## HfAuAg (space group P4/mmm)
MACE-MPA-0 (machine-learned potential) results
V/N: 18.6 Å³ per atom

## Rb4NpPu3O12 (space group I4/mmm)
r2SCAN+U results
average Bader volume per Rb atom: 22.0 Å3
average Bader volume per Np atom: 13.9 Å3
average Bader volume per Pu atom: 15.2 Å3
average Bader volume per O atom: 14.4 Å3

## CoAlSi (space group P21/m), (100) surface, ending in Si over Al
r²SCAN results
surface energy per unit area: 1.36 J/m²

## Mg6CdZnO8 (space group P4/mmm)
r²SCAN results
low-frequency dielectric constant: 14.3

## InGa6As7 (space group R3), same cell size and shape as InGa6P7
GGA-PBEsol results
hole effective mass (harmonic mean over directions): 0.132 m0

## Ta2CuP (space group P21/m)
r²SCAN results
L*: 77
a*: 0.00
CIE b*: 2
chroma in the CIE L*a*b* colour space: 2

## BaBePuN3 (space group P21/m)
r²SCAN results
main component V_zz of the EFG tensor at Ba: -16.1 ×10²¹ V/m²
η of the EFG at Ba: 0.55
magnitude of the Ba quadrupole coupling constant: 91.7 MHz
Ba NQR frequency ν_NQR (highest line): 48.1 MHz
main component V_zz of the EFG tensor at Be: -0.56 ×10²¹ V/m²
η of the EFG at Be: 0.00

## Cs2SrMnCl6 (space group Fm-3m)
r2SCAN+U+rVV10 results
per-atom electron population of the occupied Cs(5p) states: 6.0
mean energy of the filled cesium 5p states measured from the valence band edge: -6.62 eV
per-atom electron population of the occupied Mn(3d) states: 5.2
mean energy of the filled manganese 3d states measured from the valence band edge: -2.39 eV
per-atom electron population of the occupied Cl(3p) states: 5.8
mean energy of the filled chlorine 3p states measured from the valence band edge: -1.75 eV

## NaGaS2 (space group I-42d)
TASK results
hole effective mass (harmonic mean over directions): 0.825 m0

## Mn6Fe5Ge (space group Cmmm)
GGA-PBEsol results
near-Fermi-level density of states (DOS, window half-width ≈ 0.4 eV): 1.207 states/eV per atom
spin polarisation in the vicinity of the Fermi level: 40.54 %

## Mg3IrAl3Ge2 (space group P-62m)
r²SCAN results
average Bader volume per Mg atom: 6.2 Å3
average Bader volume per Ir atom: 40.5 Å3
average Bader volume per Al atom: 8.9 Å3
average Bader volume per Ge atom: 35.5 Å3

## NaTlBeF4 (space group P21/m)
HSE results
computed VBM–CBM gap: 5.91 eV

## EuPb (space group P4/mmm)
r²SCAN results
net spin moment: 0.00 μ_B/atom

## Ruddlesden-Popper Sr2IrO4, isolated Al solute atom
r²SCAN results
remark: it replaces Ir
ΔH_soln (at solute saturation): 0.09 eV
solute misfit volume: -8.8 Å³ per solute atom

## Y4Ge2SeS (space group P2/m)
r²SCAN results
bulk resistivity times mean free path along the axis where the product is largest: 80.2 ×10⁻¹⁶ Ω m²

## melt-quenched amorphous Si0.69Sr0.18Y0.13O1.627N0.086
HSE results
remark: a learned potential made the glass
computed electronic gap counting tail states: 5.044 eV

## C15 DyMn2
r²SCAN results
R(450 nm): 49 %
R(550 nm): 49 %
R(633 nm): 53 %
R(650 nm): 55 %

## cubic InP(110) with a face-centered cubic Al(110) overlayer
r2SCAN+rVV10 results
remark: this method failed a lab check: work of separation
W_sep: 1.03 J/m²

## Ba3Sn3Bi4 (space group R-3m)
r²SCAN results
density: 7.03 g/cm³
formation energy ΔE_cp relative to the most competing phases: 130 meV atom⁻¹
cohesive energy: 3.07 eV atom⁻¹
density of states at the Fermi energy: 0.40 per eV per atom

## C6H14ClNO6 (space group P21)
HSE results
computed VBM–CBM gap: 7.21 eV

## Mg14ZnCrO16 (space group Pmmm)
r2SCAN+U results
Pugh ratio (K/G): 1.39
longitudinal sound velocity: 9.13 km s⁻¹
shear wave velocity: 5.53 km s⁻¹
Debye-averaged speed of sound: 6.11 km s⁻¹
characteristic Debye temperature Θ: 862 K
minimum phonon thermal conductivity: 2.5 W/m·K

## Sc6Ga2N (space group Fm-3m), under biaxial strain of -0.5% in the (001) plane
SCAN results
near-Fermi-level density of states (DOS, window half-width ≈ 0.2 eV): 0.893 states/eV per atom

## RhPt2Au (space group R-3m)
r2SCAN+SOC results
orbital moment of Au for c-axis magnetisation: 0.009 μ_B

## K3As2Br6Cl3 (space group P-3m1)
HSE results
computed smallest direct band-gap energy E_g,dir: 2.63 eV
computed E_g (with SOC): 2.57 eV

## TiMnAs2 (space group P-3m1)
r²SCAN results
ΔE_f: -0.78 eV atom⁻¹

## Cs4Pa3US12 (space group Im-3m)
HSE results
computed VBM–CBM gap: 1.75 eV

## DyCo2Si2 (space group I4/mmm)
r²SCAN results
vibrational Helmholtz energy A_vib at 50 K: 48 meV atom⁻¹
vibrational Helmholtz energy A_vib at 100 K: 46 meV atom⁻¹
vibrational Helmholtz energy A_vib at 200 K: 34 meV atom⁻¹
vibrational Helmholtz energy A_vib at 298 K: 13 meV atom⁻¹
vibrational Helmholtz energy A_vib at 600 K: -90 meV atom⁻¹
vibrational Helmholtz energy A_vib at 1000 K: -285 meV atom⁻¹

## rock salt YN (space group Fm-3m)
r²SCAN results
temperature coefficient of the conduction band edge at 300 K (fixed lattice): 0.16 meV/K
conduction band edge shift due to zero-point motion in a fixed cell: 0.00 meV
CB edge energy shift ΔE_c at 300 K excluding lattice expansion: 33 meV

## Hf2N2S (space group Immm)
r2SCAN+rVV10 results
ΔE_f: -1.99 eV atom⁻¹

## Cu3(P2O7)2 (space group P-1)
r²SCAN results
per-atom electron population of the occupied Cu(3d) states: 9.0
mean energy of the filled copper 3d states measured from the valence band edge: -3.31 eV
per-atom electron population of the occupied P(3p) states: 1.1
mean energy of the filled phosphorus 3p states measured from the valence band edge: -5.98 eV
per-atom electron population of the occupied O(2p) states: 5.0
mean energy of the filled oxygen 2p states measured from the valence band edge: -3.67 eV

## Ag2FeI4 (space group I-42m)
r²SCAN results
ΔE_f: -0.32 eV atom⁻¹

## ScAlWO6 (space group P-31c), at 300 K
r²SCAN results
phonon thermal conductivity: 6.4 W/m·K
κ_L (isotopically pure): 6.4 W/m·K
κ_lat (grain size 100 nm): 4.4 W/m·K
lattice thermal diffusivity α_L: 2.3 mm²/s
heat capacity at constant volume (C_v): 2.76 MJ/(m³ K)
heat-capacity-weighted relative anharmonic linewidth (% of phonon frequency): 2.2